DFT results

According to r²SCAN, Y3CuSi3 in C2/m has an E_form of -0.80 eV atom⁻¹.